Calculated properties

With r²SCAN, we obtain for Sc8As4PS3 [R-3m] a partial DOS of Sc 3d states at EF per eV and Sc atom of 0.55, a partial DOS of As 4s states at EF per eV and As atom of 0.003, a partial DOS of As 4p states at EF per eV and As atom of 0.080, a partial DOS of P 3p states at EF per eV and P atom of 0.066 and a partial DOS of S 3p states at EF per eV and S atom of 0.058.

Calculations on Lu5Ga3 [#193] with r²SCAN yield a partial DOS of Lu 5d states at EF per eV and Lu atom of 1.16, a partial DOS of Lu 4f states at EF per eV and Lu atom of 0.005, a partial DOS of Ga 4s states at EF per eV and Ga atom of 0.021 and a partial DOS of Ga 4p states at EF per eV and Ga atom of 0.84.

Calculations on TiCo6Zn5 [#10] with r²SCAN yield a partial DOS of Ti 3d states at EF per eV and Ti atom of 0.60, a partial DOS of Co 3d states at EF per eV and Co atom of 0.57 and a partial DOS of Zn 3d states at EF per eV and Zn atom of 0.014.

With r2SCAN+rVV10, we obtain for La4SnTe2S [Imma] a partial DOS of La 5d states at EF per eV and La atom of 0.64, a partial DOS of La 4f states at EF per eV and La atom of 0.12, a partial DOS of Sn 5s states at EF per eV and Sn atom of 0.002, a partial DOS of Sn 5p states at EF per eV and Sn atom of 0.17, a partial DOS of Te 5s states at EF per eV and Te atom of 0.003 and a partial DOS of Te 5p states at EF per eV and Te atom of 0.072.

With r²SCAN, we obtain for La2Au3ZnSi4 [#115] a partial DOS of La 5d states at EF per eV and La atom of 0.26, a partial DOS of La 4f states at EF per eV and La atom of 0.075, a partial DOS of Au 5d states at EF per eV and Au atom of 0.077, a partial DOS of Zn 3d states at EF per eV and Zn atom of 0.010 and a partial DOS of Si 3p states at EF per eV and Si atom of 0.22.

With r²SCAN, we obtain for TmZn5 [#194] a partial DOS of Tm 5d states at EF per eV and Tm atom of 0.71 and a partial DOS of Zn 3d states at EF per eV and Zn atom of 0.007.

Calculations on Sc3NiAl5 [P-62m] with r²SCAN yield a partial DOS of Sc 3d states at EF per eV and Sc atom of 0.48, a partial DOS of Ni 3d states at EF per eV and Ni atom of 0.22 and a partial DOS of Al 3p states at EF per eV and Al atom of 0.16.

Calculations on LiEuGdS3 [#12] with r²SCAN yield a partial DOS of Eu 5d states at EF per eV and Eu atom of 0.012, a partial DOS of Eu 4f states at EF per eV and Eu atom of 1.29, a partial DOS of Gd 5d states at EF per eV and Gd atom of 0.012, a partial DOS of Gd 4f states at EF per eV and Gd atom of 0.002 and a partial DOS of S 3p states at EF per eV and S atom of 0.007.

Calculations on CeNi4B [#191] with r²SCAN yield a partial DOS of Ce 5d states at EF per eV and Ce atom of 0.44, a partial DOS of Ce 4f states at EF per eV and Ce atom of 1.61, a partial DOS of Ni 3d states at EF per eV and Ni atom of 0.46 and a partial DOS of B 2p states at EF per eV and B atom of 0.32.

Calculations on Ca3Rh2Si4 [#12] with r²SCAN yield a partial DOS of Ca 3d states at EF per eV and Ca atom of 0.35, a partial DOS of Rh 4d states at EF per eV and Rh atom of 0.36 and a partial DOS of Si 3p states at EF per eV and Si atom of 0.35.

Calculations on Zr3CoCu2 [#65] with r²SCAN yield a partial DOS of Zr 4d states at EF per eV and Zr atom of 0.75, a partial DOS of Co 3d states at EF per eV and Co atom of 0.18 and a partial DOS of Cu 3d states at EF per eV and Cu atom of 0.12.

Calculations on BaAu2In [#194] with r²SCAN yield a partial DOS of Ba 5d states at EF per eV and Ba atom of 0.50, a partial DOS of Au 5d states at EF per eV and Au atom of 0.088, a partial DOS of In 5s states at EF per eV and In atom of 0.065 and a partial DOS of In 5p states at EF per eV and In atom of 0.96.

Calculations on CaCoIrGe2 [I-4m2] with r²SCAN yield a partial DOS of Ca 3d states at EF per eV and Ca atom of 0.18, a partial DOS of Co 3d states at EF per eV and Co atom of 0.52, a partial DOS of Ir 5d states at EF per eV and Ir atom of 0.26, a partial DOS of Ge 4s states at EF per eV and Ge atom of 0.031 and a partial DOS of Ge 4p states at EF per eV and Ge atom of 0.17.

With r²SCAN, we obtain for Ir2Ge5 [#15] a partial DOS of Ir 5d states at EF per eV and Ir atom of 0.27, a partial DOS of Ge 4s states at EF per eV and Ge atom of 0.038 and a partial DOS of Ge 4p states at EF per eV and Ge atom of 0.27.

Calculations on MgNi4As2 [#136] with r²SCAN yield a partial DOS of Ni 3d states at EF per eV and Ni atom of 0.60, a partial DOS of As 4s states at EF per eV and As atom of 0.036 and a partial DOS of As 4p states at EF per eV and As atom of 0.38.

With r²SCAN, we obtain for DyIr2Si2 [#139] a partial DOS of Dy 5d states at EF per eV and Dy atom of 0.57, a partial DOS of Ir 5d states at EF per eV and Ir atom of 0.30 and a partial DOS of Si 3p states at EF per eV and Si atom of 0.19.

With r²SCAN, we obtain for MgCo6Ga6 [Immm] a partial DOS of Co 3d states at EF per eV and Co atom of 0.63, a partial DOS of Ga 4s states at EF per eV and Ga atom of 0.038 and a partial DOS of Ga 4p states at EF per eV and Ga atom of 0.24.

Calculations on ErPt2Si2 [#139] with r²SCAN yield a partial DOS of Er 5d states at EF per eV and Er atom of 0.62, a partial DOS of Pt 5d states at EF per eV and Pt atom of 0.50 and a partial DOS of Si 3p states at EF per eV and Si atom of 0.33.

Calculations on Ag3Ga11 [Cm] with r²SCAN yield a partial DOS of Ag 4d states at EF per eV and Ag atom of 0.045, a partial DOS of Ga 4s states at EF per eV and Ga atom of 0.061 and a partial DOS of Ga 4p states at EF per eV and Ga atom of 0.20.

With r²SCAN, we obtain for UPtGa [P-62m] a partial DOS of U 6d states at EF per eV and U atom of 0.29, a partial DOS of U 5f states at EF per eV and U atom of 1.14, a partial DOS of Pt 5d states at EF per eV and Pt atom of 0.097, a partial DOS of Ga 4s states at EF per eV and Ga atom of 0.014 and a partial DOS of Ga 4p states at EF per eV and Ga atom of 0.17.

With r2SCAN+rVV10, we obtain for LaSiBi [#63] a partial DOS of La 5d states at EF per eV and La atom of 0.37, a partial DOS of La 4f states at EF per eV and La atom of 0.10, a partial DOS of Si 3p states at EF per eV and Si atom of 0.17, a partial DOS of Bi 6s states at EF per eV and Bi atom of 0.013 and a partial DOS of Bi 6p states at EF per eV and Bi atom of 0.35.

With r2SCAN+rVV10, we obtain for CaPb2As2 [R-3m] a partial DOS of Ca 3d states at EF per eV and Ca atom of 0.002, a partial DOS of Pb 6s states at EF per eV and Pb atom of 0.005, a partial DOS of Pb 6p states at EF per eV and Pb atom of 0.017, a partial DOS of As 4s states at EF per eV and As atom of 0.003 and a partial DOS of As 4p states at EF per eV and As atom of 0.014.

Calculations on La4Ni2InGe4 [C2/m] with r²SCAN yield a partial DOS of La 5d states at EF per eV and La atom of 0.46, a partial DOS of La 4f states at EF per eV and La atom of 0.059, a partial DOS of Ni 3d states at EF per eV and Ni atom of 0.51, a partial DOS of In 5s states at EF per eV and In atom of 0.013, a partial DOS of In 5p states at EF per eV and In atom of 0.29 and a partial DOS of Ge 4s states at EF per eV and Ge atom of 0.014.

With r²SCAN, we obtain for Ca2IrC [P4/mmm] a partial DOS of Ca 3d states at EF per eV and Ca atom of 0.38, a partial DOS of Ir 5d states at EF per eV and Ir atom of 0.29 and a partial DOS of C 2p states at EF per eV and C atom of 0.21.

With r²SCAN, we obtain for MnAlP [#62] a partial DOS of Mn 3d states at EF per eV and Mn atom of 0.43, a partial DOS of Al 3p states at EF per eV and Al atom of 0.063 and a partial DOS of P 3p states at EF per eV and P atom of 0.10.

With r²SCAN, we obtain for SrMnGe3 [#194] a partial DOS of Sr 4d states at EF per eV and Sr atom of 0.12, a partial DOS of Mn 3d states at EF per eV and Mn atom of 0.53, a partial DOS of Ge 4s states at EF per eV and Ge atom of 0.044 and a partial DOS of Ge 4p states at EF per eV and Ge atom of 0.19.

Calculations on Ca2LaN [#129] with r2SCAN+rVV10 yield a partial DOS of Ca 3d states at EF per eV and Ca atom of 0.51, a partial DOS of La 5d states at EF per eV and La atom of 0.65, a partial DOS of La 4f states at EF per eV and La atom of 0.053 and a partial DOS of N 2p states at EF per eV and N atom of 0.089.

Calculations on Cr2RuPt9 [#123] with r²SCAN yield a partial DOS of Cr 3d states at EF per eV and Cr atom of 1.49, a partial DOS of Ru 4d states at EF per eV and Ru atom of 1.51 and a partial DOS of Pt 5d states at EF per eV and Pt atom of 1.05.

With r²SCAN, we obtain for BaZn2GaGe [#107] a partial DOS of Ba 5d states at EF per eV and Ba atom of 0.40, a partial DOS of Zn 3d states at EF per eV and Zn atom of 0.013, a partial DOS of Ga 4s states at EF per eV and Ga atom of 0.027, a partial DOS of Ga 4p states at EF per eV and Ga atom of 0.52, a partial DOS of Ge 4s states at EF per eV and Ge atom of 0.025 and a partial DOS of Ge 4p states at EF per eV and Ge atom of 0.39.

With r²SCAN, we obtain for Zr2TiN3 [#71] a partial DOS of Zr 4d states at EF per eV and Zr atom of 0.41, a partial DOS of Ti 3d states at EF per eV and Ti atom of 1.06 and a partial DOS of N 2p states at EF per eV and N atom of 0.11.

Calculations on Ba2Ag7In12 [P-6] with r²SCAN yield a partial DOS of Ba 5d states at EF per eV and Ba atom of 0.44, a partial DOS of Ag 4d states at EF per eV and Ag atom of 0.056, a partial DOS of In 5s states at EF per eV and In atom of 0.11 and a partial DOS of In 5p states at EF per eV and In atom of 0.36.

With r²SCAN, we obtain for HfTa2Mo [Immm] a partial DOS of Hf 5d states at EF per eV and Hf atom of 0.69, a partial DOS of Ta 5d states at EF per eV and Ta atom of 0.92 and a partial DOS of Mo 4d states at EF per eV and Mo atom of 0.69.